First-principles data

According to HSE06, TaWIr₆ (P6̄m2, no. 187) has a conventional cell volume of 115.5 Å³ and a number of atoms in the cell of 8. According to PBEsol, Sn2Ge3SiN8 (C2/m) has a conventional cell volume of 301.0 Å³ and a number of formula units Z of 2. At the r2SCAN level, BiSc₃Ti₅O₁₆ (C2/m, no. 12) shows a volume of the conventional unit cell (Z = 4) of 1280 Å³ and a volume per atom of 12.80 Å³. At the PBE level, ilmenite-type MgTiO₃ shows a unit cell volume (hexagonal axes, Z = 6) of 319.4 Å³ and a volume per atom of 10.65 Å³. At the r2SCAN level, VSi₂ (Fddd, no. 70) shows a conventional cell volume (24 atoms) of 300.2 Å³ and a volume per atom of 12.51 Å³. According to PBE+D3(BJ), Bi₂InSbTe₆ (Pm, no. 6) has a cell volume V (10 atoms) of 322.2 Å³. At the HSE06 level, Rb₂KYF₆ (Fm3̄m, no. 225) shows a cell volume of 830.0 Å³ and a number of formula units Z of 4. According to rVV10, C₄Cl₃CoO₄Si (R3, no. 146) has a unit cell volume (hexagonal axes, Z = 3) of 730.0 Å³. At the r²SCANh level, Sr₁₆Ti₆IrTaO₃₂ (P2/m, no. 10) shows a unit-cell volume of 764.4 Å³, a number of atoms in the cell of 56 and a volume per atom of 13.65 Å³. According to HSE06, Rb₂Na₄(O₂)₃ (P6̄m2, no. 187) has a unit cell volume of 185.9 Å³ and a number of formula units Z of 1. According to r2SCAN, Sr₄Ge₅Si₂ (P2/m, no. 10) has a conventional cell volume (Z = 1) of 277.9 Å³. At the PBEsol level, Y₂BiS₂ (I4/mmm, no. 139) shows a unit cell volume (10 atoms) of 266.9 Å³ and a volume per atom of 26.69 Å³. According to PET-MAD-S 1.6+D3(BJ) (machine-learned potential), BaLiTeF (P4/nmm, no. 129) has a conventional cell volume (Z = 2) of 193.8 Å³. According to r²SCAN+rVV10, Hf₂Al (P6̄2m, no. 189) has a unit-cell volume (6 atoms) of 120.2 Å³ and a volume per atom of 20.03 Å³. At the r2SCAN level, YMgAg₂ (P6₃/mmc, no. 194) shows a volume of the conventional unit cell of 173.9 Å³ and a number of atoms in the cell of 8. According to r2SCAN, Hf2Rh2SiTe (P-4m2) has a volume of the conventional unit cell of 115.7 Å³, a number of atoms in the cell of 6 and a volume per atom of 19.29 Å³. According to AM05, ScAg₂ (I4/mmm, no. 139) has a volume of the unit cell (6 atoms) of 108.2 Å³. According to r2SCAN, YAuRu₂O₆ (P2₁/c, no. 14) has a cell volume V of 980.8 Å³ and a number of formula units Z of 8. At the PBEsol level, Y2Ag2SeS3 (Cm) shows a conventional cell volume of 368.9 Å³ and a number of formula units Z of 2. According to EAM (force field), Ni₃Cu (I4/mmm, no. 139) has a cell volume V of 88.99 Å³ and a number of formula units Z of 2. According to HSE06, MgScS2 (R-3m) has a volume of the unit cell (hexagonal axes) of 210.1 Å³, a number of atoms in the cell of 12 and a volume per atom of 17.51 Å³. According to rVV10, MgSiO3 (P21/m) has a unit cell volume (Z = 2) of 113.7 Å³. According to optB88-vdW, Hf₂ZrTaSe₂Te₆ (P1, no. 1) has a cell volume V (Z = 1) of 355.3 Å³. According to r²SCAN+U, Ni2GeO4 (Fd-3m) has a conventional cell volume (56 atoms) of 559.4 Å³. At the r²SCAN+D3(BJ) level, Y6Rh2Al5SnGe4 (Amm2) shows a unit-cell volume of 708.6 Å³ and a number of atoms in the cell of 36. At the PBEsol level, KMg₄As₃ (R3̄m, no. 166) shows a volume of the conventional unit cell (hexagonal axes) of 596.5 Å³, a number of formula units Z of 3 and a volume per atom of 24.85 Å³. According to LDA, rhombohedral Sb2Se3 (R-3m) has a volume of the conventional unit cell (hexagonal axes, Z = 3) of 383.7 Å³. At the HSE06 level, LuAlHF₅ (I4mm, no. 107) shows a cell volume of 240.8 Å³ and a number of atoms in the cell of 16. According to r2SCAN, CoNiGeSi3 (R3m) has a volume of the conventional unit cell (hexagonal axes, Z = 3) of 236.8 Å³. At the r2SCAN level, monoclinic Nb₆C₅ shows a unit cell volume of 268.8 Å³ and a number of formula units Z of 2. According to PBEsol, LiGaGeSe₄ (I4̄, no. 82) has a cell volume V (14 atoms) of 338.5 Å³. At the r2SCAN level, Sr₂La₆Li₃Mg (I4mm, no. 107) shows a volume of the conventional unit cell (Z = 2) of 856.1 Å³.